Computed values

formula & space group & method & result \\
\hline
Rb2USe2Br2 & I4/mmm & r2SCAN+rVV10 & in-plane (ab) electron effective mass 2.5 m₀ \\
monoclinic Mn(H2PO4)2·2H2O & P21/c & r2SCAN+U+rVV10 & phonon free energy F_ph(50 K) 172 meV/atom; phonon free energy F_ph(100 K) 171 meV/atom; phonon free energy F_ph(200 K) 164 meV/atom; phonon free energy F_ph(298 K) 153 meV/atom; phonon free energy F_ph(600 K) 96 meV/atom; phonon free energy F_ph(1000 K) -22 meV/atom \\